Crystal & Symmetry & Method & Remark & Result \\
\hline
AlGa$_{3}$Sm$_{4}$Sr$_{4}$O$_{16}$ & No. 99 & rev-vdW-DF2 & 4f moments left out & total magnetic moment per formula unit 0.00 μB \\
potassium permanganate & Pnma & r2SCAN+U+rVV10 & - & net moment per formula unit 0.00 μB \\
ScKTe$_{2}$ & No. 166 & PBEsol & - & magnetic moment 0.00 μB/formula unit \\
MgBa$_{3}$Si$_{2}$O$_{8}$ & No. 164 & r²SCAN & - & magnetic moment 0.00 μB/formula unit \\
Y$_{2}$NBr$_{3}$ & No. 12 & r2SCAN+D3 & - & M$_{tot}$ 0.00 μB per formula unit \\
CrV2W3O17 & P1 & r2SCAN+rVV10 & - & magnetic moment per formula unit 0.00 μB \\
AlGaZnTe$_{4}$ & No. 82 & r2SCAN+rVV10 & - & net magnetic moment 0.00 μB per formula unit \\
CrNa$_{3}$F$_{6}$ & No. 225 & r2SCAN+U & the magnetic order is undecided & total magnetic moment 3.0 μB per formula unit \\
MnBrCl & No. 12 & r2SCAN+U+rVV10 & - & M$_{tot}$ per f.u. 0.00 Bohr magnetons \\
Mn$_{4}$S$_{3}$Se & No. 8 & HISS & not the ground state & net moment per formula unit 20.0 μB \\
SbSI & No. 109 & r²SCAN & - & net magnetic moment 0.00 μB per formula unit \\
BaSnN2 & R-3m & r2SCAN+rVV10 & - & magnetic moment per formula unit 0.00 μB \\
CrNiCu$_{2}$F$_{7}$ & No. 74 & r²SCAN & another spin order may be lower & total magnetic moment per formula unit 1.08 μB \\
CsMn$_{2}$P$_{2}$O$_{8}$ & No. 82 & r²SCAN & the magnetic order is undecided & total spin moment 9.00 μB/formula unit \\
Ni$_{2}$CoFe & No. 225 & LDA & another spin order may be lower & net moment per formula unit 5.34 μB \\
PtMgSc$_{3}$P$_{5}$ & No. 164 & r2SCAN+rVV10 & - & total spin moment 0.00 μB/formula unit \\
VMnNaF$_{6}$ & No. 102 & r²SCAN & other calculations of this phase find no net moment & M$_{tot}$ 7.00 μB per formula unit \\
MnNb$_{11}$Si$_{24}$ & No. 21 & PBEsol & - & M$_{tot}$ per f.u. 0.00 Bohr magnetons \\
RuSn$_{3}$S$_{4}$ & No. 186 & r²SCAN & - & total spin moment 0.00 μB per formula unit \\
Zn$_{2}$Fe$_{4}$Cs$_{2}$O$_{7}$ & No. 136 & r²SCAN & - & total spin moment 0.00 μB/formula unit \\
SnAuCe & No. 186 & r²SCAN & other calculations of this phase find no net moment & total magnetic moment 1.04 μB/formula unit \\
Fe$_{2}$Mn$_{2}$Zn$_{4}$Sm$_{4}$Ba$_{4}$O$_{21}$ & No. 115 & r2SCANh & 4f moments left out & total spin moment 0.00 μB per formula unit \\
BaB$_{2}$Se$_{4}$ & No. 125 & PBE & - & total spin moment 0.00 μB per formula unit \\
VTiC$_{2}$ & No. 166 & PBEsol & - & magnetic moment 0.00 μB per formula unit \\
CaGeP$_{2}$O$_{8}$ & No. 15 & PBE0 & - & total magnetic moment per formula unit 0.00 μB \\
IrRb$_{2}$Te$_{3}$O$_{12}$ & No. 12 & r²SCAN & - & magnetic moment 1.00 μB per formula unit \\
RuScSr$_{2}$O$_{6}$ & No. 225 & PBEsol & not the ground state & total magnetic moment 2.46 μB per formula unit \\
BeAl2O4 & P63mc & HSE06 & - & total magnetic moment per formula unit 0.00 μB \\
CsGdS2 & R-3m & TASK & other calculations of this phase find no net moment & magnetic moment per formula unit 7.0 μB \\
Cu2RhPt & P3m1 & PBE & - & net magnetic moment 0.43 μB per formula unit \\
AlCuTa & No. 38 & r²SCAN & - & net moment per formula unit 0.00 μB \\
SnZnPb$_{3}$Ge$_{4}$O$_{14}$ & No. 1 & r²SCAN & - & total spin moment 0.00 μB per formula unit \\